* CoPd₇ (Fm3̄m): DFT-HSE06 calculated band gap 0.00 eV
* LiSiS₂ (P2/m): DFT-r2SCAN electron mass (along b) 0.16 m_e, electron mass (at 6° from a) 1.3 m_e, electron mass (at 6° from the normal to the ab plane) 3.4 m_e
* Sc₇Pd₂TeSe (Imm2): DFT-r2SCAN plasma frequency 2.04 eV, rms Fermi velocity 2.00 ×10⁵ m/s, resistivity times mean free path 25.4 ×10⁻¹⁶ Ω m², lowest plasma frequency 0.84 eV, highest plasma frequency 3.23 eV, resistivity times mean free path along best axis 10.6 ×10⁻¹⁶ Ω m²
* Co₅Al₄Ge (P4/mmm), nonmagnetic calculation: DFT-PBEsol lattice constant a 2.849 Å, lattice constant c 13.97 Å, density 6.957 g/cm³, mean distance to the nearest neighbour 2.436 Å